BaBi2F12 in P-1, oxygen-for-fluorine substitution (site 4 of 6), 1-in-24 replacement / HSE06+D3(BJ) / calculated highest occupied to lowest unoccupied eigenvalue gap 3.478 eV / M_tot per cell 1 μB / maximum local spin moment 0.948 μB